Calculated properties

## GaNi2Y2 (space group Immm)
DFT-r2SCAN results
resistivity at 300 K: 30 μΩ cm

## AgCu5Zn2 (space group Amm2)
DFT-r2SCAN results
resistivity times mean free path along worst axis: 10.0 ×10⁻¹⁶ Ω m²

## LaRuY (space group P-62m)
DFT-r2SCAN results
reflectance (450 nm): 61 %
reflectance (550 nm): 57 %
reflectance (633 nm): 61 %
reflectance (650 nm): 61 %

## Ba6O8Zr (space group Fm-3m)
Boltzmann equation in the hybrid HSE06 results
share of the lattice thermal conductivity that is tunnelling between modes at 300 K by the Boltzmann equation in HSE06: 24.28 %
ratio of the best direction's lattice thermal conductivity to the worst's at 300 K by the Boltzmann equation in HSE06: 1.00
lattice thermal conductivity in its worst direction at 300 K by the Boltzmann equation in HSE06: 1.67 W/(m K)
mean width of the phonons, as a share of their frequency, in HSE06 at 300 K: 6.7 %
mean lattice thermal conductivity in HSE06 at 300 K: 1.67 W/(m K)

## Ga5La3O12 (space group Ia-3d), Na on the La site (NaLa)
the study of a defect (r²SCAN, against HSE06's band edges, with one trapped carrier's self-interaction removed) results
defect's formation energy in mid-gap, under the growth that favours it: 1.41 eV
defect's formation energy in mid-gap on its cheapest site, under the growth that favours it: 1.41 eV

## La2O12Se3 (space group C2/c)
DFT-r2SCAN results
electron density of states mass: 1.4 m_e
effective density of conduction states at 300 K: 4.4e+19 per cm³
distance to the next conduction band: 0.13 eV
hole mass: 14 m_e
hole density of states mass: 14 m_e
effective density of valence states at 300 K: 1.3e+21 per cm³

## YbPd2As2 (space group I4/mmm)
DFT-r2SCAN results
states at Fermi level with spin-orbit coupling: 0.73 per eV per atom

## As2CuGd(103) (space group P4/nmm)
DFT-r2SCAN results
surface energy: 1.0 J/m2

## As4BeGe2Zn (space group I-4), uniaxial [110] strain of +0.5%
DFT-r2SCAN results
lowest optical phonon at the zone centre (negative if imaginary): 90.66 cm⁻¹

## La2Zn6Ge3 (space group P-62m)
DFT-r2SCAN results
sunlight absorbed by an opaque piece: 42 %
daylight through a 10 nm film: 11 %
width of hyperbolic range: 0.00 eV
mean interband ε2 from 800 to 2500 nm: 24

## BiInS (space group C2/m)
DFT-r2SCAN results
density-of-states mass of the electrons: 0.27 mₑ
density-of-states mass of the holes: 1.22 mₑ
mean hole mass in r2SCAN: 0.35 mₑ
electrons' least distance to the next band, among the states near their edge: 0.73 eV
electron mass in the lightest direction: 0.11 mₑ
electron mass in the heaviest direction: 0.45 mₑ

## Ba2LaPd9 (space group R-3m)
DFT-r2SCAN results
bulk modulus: 103 GPa

## CuRhSnS4 (space group Imma)
DFT-r2SCAN results
field gradient Vzz (Sn): -4.94 ×10²¹ V/m²
field gradient's asymmetry (Sn): 0.44

## Au7Cu5Sn (space group Imm2)
DFT-r2SCAN results
electrons per atom (filled shells, Cu 3d): 9.8
band centre from the Fermi level (filled shells, Cu 3d): -2.60 eV
electrons per atom (filled shells, Au 5d): 9.7
band centre from the Fermi level (filled shells, Au 5d): -4.57 eV
electrons per atom (filled shells, Sn 5s): 1.8
band centre from the Fermi level (filled shells, Sn 5s): -6.65 eV

## BaEr2O5Pd (space group Immm)
DFT-PBEsol results
density of states within about 0.2 eV of the Fermi level: 1.164 states/eV per atom
spin polarisation near the Fermi level: -79.58 %
largest spin moment on one atom: 2.673 μB

## orthorhombic AlTaO4(010) covered by hexagonal Pr(0001)
r²SCAN+rVV10 results
shortest distance across: 2.40 Å
interface dipole: 0.03 eV

## MgO6Sc2Sn (space group R3), external pressure of 12 GPa
MACE-MPA-0 (machine-learned potential) results
volume: 11 Å³/atom

## AlBa3FO4 (space group I4/mcm), in the Sr3AlO4F lattice
DFT-PBEsol results
hole mass (harmonic mean over directions): 2.106 m_e

## Cu2ZnIn2S5 (space group Cm)
r²SCAN+SOC results
remark: The undoped crystal's own electrons and holes change the coefficient by 10 μV/K or more up to 10¹⁹ per cm³ at 600 K and up to 10²⁰ at 900 K, and the second set's often at heavier doping and lower temperature too. Those values, of which some even have their sign reversed, hang on the gap, and on giving electrons and holes the same relaxation time. r2SCAN usually makes a gap too narrow. HSE06 gives these bands a gap of 1.17 eV
undoped Seebeck coefficient (300 K): -342 μV/K
undoped Seebeck coefficient (600 K): -184 μV/K
undoped Seebeck coefficient (900 K): -141 μV/K

## Al2Ni3PdTi2 (space group P-4m2)
DFT-PBEsol results
remark: without LO-TO splitting
highest zone-center phonon: 343 cm-1

## Ge5Hf4V2 (space group Ibam)
DFT-r2SCAN results
formation energy: -0.7 eV/atom

## inverse spinel Fe3O4
optB88-vdW results
formation energy: -1.5 eV/atom
measured: formation enthalpy -1118.4 kJ/mol (magnetite, 298.15 K)

## amorphous B5Fe70P18Si7
DFT-r2SCAN results
remark: a learned potential made the glass
harmonic heat capacity (100 K): 0.249 J/(g K)
harmonic heat capacity (150 K): 0.351 J/(g K)
harmonic heat capacity (200 K): 0.410 J/(g K)
harmonic heat capacity (250 K): 0.445 J/(g K)
harmonic heat capacity (300 K): 0.468 J/(g K)
harmonic heat capacity (400 K): 0.492 J/(g K)

## F4SW (space group Pca21)
r²SCAN+rVV10 results
formation energy: -2.4 eV/atom

## AgAs4GeSn2 (space group I-42m)
r²SCAN+rVV10 results
nearest neighbours (Ge–As): 2.47 Å
nearest neighbours (Ag–As): 2.59 Å
nearest neighbours (Sn–As): 2.67 Å

## CrNa2O4 (space group Cmcm), holes in the valence band
r²SCAN+SOC results
Seebeck coefficient at 300 K (doping 1e+18 per cm³): 670 μV/K
Seebeck coefficient at 300 K (doping 1e+19 per cm³): 472 μV/K
Seebeck coefficient at 300 K (doping 1e+20 per cm³): 279 μV/K
Seebeck coefficient at 300 K (doping 1e+21 per cm³): 127 μV/K

## Ca2O4Ti (space group Pnma), T/K = 600
DFT-r2SCAN results
lattice thermal conductivity: 3.3 W/(m K)
isotopically pure lattice thermal conductivity: 3.3 W/(m K)
lattice thermal conductivity in 100 nm grains: 2.7 W/(m K)
lattice thermal diffusivity: 1.3 mm²/s
isochoric heat capacity: 2.60 MJ/(m³ K)
heat capacity weighted anharmonic linewidth percent of frequency: 3.6

## SrGe2 (space group Pnma)
DFT-r2SCAN results
hole mass (along a): 0.17 m_e
hole mass (along b): 0.59 m_e
hole mass (along c): 0.64 m_e

## BaCa2MoO6 (space group R-3)
DFT-r2SCAN results
electron density of states mass: 3.4 m_e
effective density of conduction states at 300 K: 1.6e+20 per cm³
distance to the next conduction band: 0.14 eV
hole mass: 5.8 m_e
hole density of states mass: 18 m_e
effective density of valence states at 300 K: 1.9e+21 per cm³

## Np2O8Pb (space group C2/m)
r²SCAN+SOC results
valence spin splitting: 0.00 meV
valence spin splitting coefficient α: 0.00 eV Å
conduction spin splitting: 0.00 meV
conduction spin splitting coefficient α: 0.00 eV Å

## Ba4Ga (space group I4/m)
DFT-PBEsol results
remark: without LO-TO splitting
highest zone-center phonon: 108 cm-1

## Br2O5Sb4 (space group P21/c), electron carriers
r²SCAN+SOC results
highest power factor over relaxation time (300 K): 5.0 ×10¹⁰ W/(m K² s)
highest power factor over relaxation time (900 K): 29 ×10¹⁰ W/(m K² s)